Simulation summary

SevenNet-0 (machine-learned potential) predicts that Ni5Ga2Si (I4/mmm) has a cell volume V (Z = 2) of 185.4 Å³. DFT-PBEsol gives TbB4 (P4/mbm) a unit cell volume (Z = 4) of 200.0 Å³.